Calculations on VTa2Si (space group I-42m) with r2SCAN meta-GGA yield an atomic volume of 15.7 Å³/atom.
Calculations on Pt2Mg2GeSi (space group P21/m) with DFT-LDA yield a net magnetic moment μ of 0.00 μB per atom.